Crystal  Symmetry  Theory  ρ [g/cc]  Cohesive energy Ec [eV atom⁻¹]  Density of states at the Fermi level [per eV per atom]
Sr2Pt4Si  I-4  r²SCAN  10.02  5.21  0.26